Computed values

compound  symmetry  system  experiment  functional  calculated smallest direct gap [eV]
ZnO (zinc oxide)  -  ε$_{biax}$ = -2.25% in the (0001) plane  unstrained ZnO (wurtzite, P63mc): band gap = 3.37 eV  GLLB-SC  2.281
hexagonal diamond silicon  -  ε$_{biax}$ = +2% in the (0001) plane  unstrained Si (phase not stated): smallest direct gap = 3.4 eV (4.2 K, at Γ point)  PBEsol  0.607
AlSb  F-43m  -1.5% uniaxial strain along [110]  unstrained AlSb (F-43m): smallest direct gap = 2.22 eV (300 K)  HSEsol  2.282
hexagonal lanthana  P$\bar{3}$m1, No. 164  ε$_{biax}$ = -3% in the (0001) plane  La2O3 (C-form, Ia-3): optical gap = 5.6 eV (film, onset of strong absorption, UV absorption edge)  PBE  3.958